Calculated properties

Q: What does r2SCAN give for Ti8PdSi2Sb4 [I-42m]?
A: The zz component of the Ti electric-field-gradient tensor in its principal axis system is 1.86 ×10²¹ V/m², the EFG asymmetry parameter η at the Ti site is 0.99, the magnitude of the Ti quadrupole coupling constant is 11.1 MHz, the highest nuclear quadrupole resonance frequency of titanium is 2.13 MHz, the zz component of the Pd electric-field-gradient tensor in its principal axis system is -0.11 ×10²¹ V/m² and the EFG asymmetry parameter η at the Pd site is 0.00.

Task: estimate the r2SCAN+rVV10 with HSE06 band edges result for a film of LuNiSb(110) on K2O(110).
Answer: valence band discontinuity ΔE_v (positive if higher in the film) 2.85 eV and conduction band discontinuity ΔE_c (positive if higher in the film) -0.0214 eV

Q: What does r2SCAN give for hP12-WB2 [P63/mmc]?
A: The superconducting energy gap is 0.035 meV, the London magnetic penetration depth is 40 nm, the coherence length is 3100 nm, the γ (with electron-phonon mass enhancement) is 2.2 mJ/(K² mol of formula units), the total density of states at E_F (spin up + spin down) is 0.23 per eV per atom and the intraband plasma frequency Ω_p is 5.7 eV.

Q: What does PBEsol give for Hf1 N1 Y1 [P-6m2]?
A: The formation energy per atom is -1.14 eV atom⁻¹.